DFT results

Calculations on CuAu6 (R-3m) with r2SCAN yield an atomic volume of 17 Å³/atom.